Computed values

Compound; Functional; Binding energy of the first direct exciton [eV]; Lowest dipole-allowed exciton energy [eV]; RI at 589 nm (incl. excitons); experimental value
scheelite-type O₄VY; HSE06+BSE; 0.966; 3.725; 2.302; O4VY (tetragonal, I41/amd): refractive index 2.1 (single crystal, average index)